Calculated properties

formula & symmetry & system & functional & remark & result \\
\hline
BaAu$_{2}$GeS$_{4}$ & I222 & - & r²SCAN and r²SCAN+rVV10 & - & static dielectric constant 11.6 \\
YAl & Cmcm & (110)-oriented surface, Y-terminated, with Al beneath & r2SCAN & - & work function 2.39 eV \\
Rb$_{4}$CuAuAs$_{2}$ & C2/m & - & r²SCAN+rVV10 & - & energy above hull 0.0 meV/atom; cohesive energy 2.68 eV/atom; density 5.07 g/cm³; formation energy with spin-orbit coupling -0.502 eV/atom \\
Ti$_{2}$NbAl & Cmcm & O at an interstitial site (O$_{i}$) & r2SCAN & - & binding energy of one added O atom 4.92 eV; volume that one added O atom takes up 5.5 Å³; change of the cell's net moment with one O atom added 0.00 μB \\
C$_{14}$H$_{20}$N$_{2}$O & P$\bar{1}$ & - & r²SCAN+rVV10 & - & shear modulus 5.8 GPa; Young's modulus 15.2 GPa; Poisson ratio 0.30; density 1.37 g/cm³; hydrostatic bulk modulus 12.0 GPa; universal anisotropy index 1.9 \\
Ni$_{2}$CoSbO$_{6}$ & P1 & - & r²SCAN+U & - & largest spin moment within a sphere 2.95 μB \\
MnAl$_{3}$ & P$\bar{6}$m2 & (10$\bar{1}$0)-oriented surface & r2SCAN & - & surface energy 1.31 J/m2 \\
Sr$_{3}$Pt$_{7}$Au$_{2}$ & R$\bar{3}$m & - & r2SCAN & - & resistivity times mean free path along worst axis 21.5 ×10⁻¹⁶ Ω m² \\
PrMn7O12 & R-3 & - & HSE06 & 4f levels left out & calculated band gap 0.00 eV \\
Li$_{3}$TbHo$_{2}$Se$_{6}$ & C2/m & - & r2SCAN & - & mean Bader charge (Li) 0.91 e; mean Bader charge (Tb) 1.88 e; mean Bader charge (Ho) 1.89 e; mean Bader charge (Se) -1.40 e \\
C$_{14}$H$_{16}$MnN$_{2}$O$_{6}$ & P2$_{1}$/c & - & r²SCAN+rVV10 & - & bulk over shear modulus 2.84; longitudinal sound speed 4.17 km/s; transverse sound speed 2.04 km/s; mean sound speed 2.30 km/s; Debye temperature 327 K; minimum lattice thermal conductivity 1.0 W/(m K) \\
Sc$_{8}$CN$_{3}$ & R$\bar{3}$m & - & r2SCAN & - & wavelength (dip in reflectance) 450 nm; reflectance (dip in reflectance) 23 % \\
NiCu$_{5}$Sn$_{2}$ & Pmm2 & - & SevenNet-l3i5 (machine-learned potential) & - & formation energy -0.04 eV/atom \\
La3Mg3Ga8 & Immm & - & r2SCAN & - & mean Bader basin volume (La) 23.9 Å³; mean Bader basin volume (Mg) 10.5 Å³; mean Bader basin volume (Ga) 24.6 Å³ \\
CdRhF6 & R-3 & on the lattice of HgRhF6 & PET-OMat-S (machine-learned potential) & - & lowest optical phonon at the zone centre (negative if imaginary) 93.48 cm⁻¹ \\
GeS$_{2}$ & Fdd2 & (010)-oriented surface, 9.4 Å thick film & optPBE-vdW & doubtful: it includes the strain energy of another functional's geometry & surface energy 0.36 J/m2 \\
La$_{2}$CuSe & Cmcm & - & r²SCAN+rVV10 & - & states at the Fermi level 0.86 per eV per atom \\
RbMoO(PO$_{4}$)Cl & P4/nmm & - & r²SCAN+U & - & quadrupole coupling size (Cl) 8.72 MHz; highest NQR line (Cl) 4.36 MHz \\
Cs4B9Se9 & P-1 & - & r²SCAN+rVV10 & - & mean Bader basin volume (Cs) 39.4 Å³; mean Bader basin volume (B) 7.3 Å³; mean Bader basin volume (Se) 37.6 Å³ \\
AlCr$_{12}$Rh$_{7}$O$_{48}$ & P1 & - & r²SCAN+U & - & formation energy -1.52 eV/atom \\
BaAg$_{2}$PuCl$_{8}$ & P$\bar{1}$ & - & r²SCAN+rVV10 & - & effective density of valence states at 300 K 2.3e+20 per cm³; distance to the next valence band of its spin 0.11 eV; distance to the valence top of the other spin 0.03 eV \\
ordered RbSbTe$_{0.5}$Se$_{1.5}$ & P1 & - & PET-OMat-S+D3(BJ) (machine-learned potential) & - & formation energy -0.62 eV/atom \\
KAg$_{2}$GeF$_{8}$ & P$\bar{1}$ & - & r2SCAN & - & energy above hull 65 meV/atom; cohesive energy 3.62 eV/atom; density 4.54 g/cm³ \\
melt-quenched amorphous Se$_{58}$Sb$_{35}$Ge$_{7}$ & - & - & r²SCAN+rVV10 & a learned potential made the glass; its conductivities tend to be high & Cahill-Pohl minimum thermal conductivity at 300 K 0.26 W/(m K); Cahill-Pohl minimum thermal conductivity at high temperature 0.26 W/(m K); longitudinal speed of sound 2.24 km/s; transverse speed of sound 1.17 km/s \\